rMS-RPBEl run on YTi2N3 [I4/mmm] finished: volume of the conventional unit cell = 137.0 Å³, number of formula units Z = 2